{"compound": "Nb2O5Zr", "space_group": "C2/m, No. 12", "method": "DFT-r2SCAN", "unit cell volume [Å³]": 408.3, "number of atoms in the cell": 32}
{"compound": "cubic diamond (carbon)", "method": "DFT-r2SCAN", "unit cell volume (8 atoms) [Å³]": 45.19}
{"compound": "K2Se5", "space_group": "C2/m", "method": "r2SCAN+rVV10", "unit cell volume [Å³]": 394.1, "number of formula units Z": 2}
{"compound": "lithium oxychloride", "space_group": "Pm-3m, No. 221", "method": "DFT-r2SCAN", "unit cell volume (Z = 1) [Å³]": 57.05}
{"compound": "Ir2LaSi2", "space_group": "I4/mmm, No. 139", "method": "DFT-r2SCAN", "unit cell volume [Å³]": 176.6, "number of formula units Z": 2}
{"compound": "TaV5", "space_group": "C2/m, No. 12", "method": "r2SCAN+D3(BJ)", "unit cell volume (Z = 2) [Å³]": 166.0}
{"compound": "Mg7S2Se2Te3", "space_group": "R3m, No. 160", "method": "PET-OMAD-S (machine-learned potential)", "unit cell volume (hexagonal axes, 42 atoms) [Å³]": 1173, "volume per atom [Å³]": 27.92}
{"compound": "BaSrZr2O6", "space_group": "Pmm2", "method": "MACE-MPA-0 (machine-learned potential)", "unit cell volume [Å³]": 151.4, "number of atoms in the cell": 10}
{"compound": "AlInO3", "space_group": "Cm, No. 8", "method": "revPBE", "unit cell volume [Å³]": 241.8, "number of atoms in the cell": 20}
{"compound": "bismuth oxide", "space_group": "I-43d, No. 220", "method": "DFT-r2SCAN", "unit cell volume [Å³]": 876.4, "number of atoms in the cell": 40}
{"compound": "Pu4SSe3", "space_group": "Pm-3m, No. 221", "method": "DFT-PBEsol", "unit cell volume (8 atoms) [Å³]": 186.6}
{"compound": "NaCaLa6Al12Th8Si12O20", "space_group": "R-3m", "method": "DFT-r2SCAN", "unit cell volume (hexagonal axes, 180 atoms) [Å³]": 3263, "volume per atom [Å³]": 18.13}
{"compound": "OV2", "space_group": "P-3m1, No. 164", "method": "DFT-HSE06", "unit cell volume [Å³]": 30.58, "number of atoms in the cell": 3}
{"compound": "Cs3Pb2I7", "space_group": "I4/mmm", "method": "r2SCAN+rVV10", "unit cell volume [Å³]": 1222, "number of atoms in the cell": 24}
{"compound": "Bi4Se3Te3", "space_group": "C2/m, No. 12", "method": "PBE+D3(BJ)", "unit cell volume [Å³]": 619.1, "number of formula units Z": 2, "volume per atom [Å³]": 30.96}
{"compound": "AlAsCa2Ge", "space_group": "P21/m, No. 11", "method": "r2SCAN+rVV10", "unit cell volume [Å³]": 243.2, "number of atoms in the cell": 10, "volume per atom [Å³]": 24.32}